First-principles data

Task: estimate the r2SCAN result for D022 Pd₃In (at 300 K).
Answer: median free path (heat carriers) 6.6 nm, median speed (heat carriers) 2.1 km/s and median lifetime (heat carriers) 2.8 ps